compound; symmetry; method; remark; energy relative to the composition-weighted average of Ba2MgBi2 and Ba2CdBi2 in their Cmc21 forms [meV atom⁻¹]
ordered Ba2Mg0.5Cd0.5Bi2; No. 8; HSE06; doubtful: it includes the strain energy of another functional's geometry; 0.106